Computed values

Formula & Symmetry & Method & Remark & Result \\
\hline
Mn$_{5}$SnCl$_{12}$ & C2/m & r2SCAN+U+rVV10 & - & total spin moment per formula unit 5.00 μB \\
BaRh$_{2}$P$_{4}$ & I4/mmm & r2SCAN & - & magnetic moment 0.00 μB/formula unit \\
Bi$_{3}$HfGe$_{6}$O$_{18}$ & P1 & r2SCAN & the magnetic order is undecided & total spin moment 1.00 μB per formula unit \\
YGeH & Cmcm & r2SCAN & - & net moment 0.00 μB/formula unit \\
Sc$_{4}$Sb$_{3}$ & I-43d & r2SCAN & - & net magnetic moment 2.93 μB/formula unit \\
PdMn7 & Fm-3m & MS-PBEl & another spin order may be lower & net magnetic moment 27.60 μB per formula unit \\
LuOs$_{2}$ & Fd-3m & r2SCAN & - & total magnetic moment 0.00 μB per formula unit \\
Fe2Co3PdNi2 & Pmm2 & PBE & another spin order may be lower & total magnetic moment 12.06 μB per formula unit \\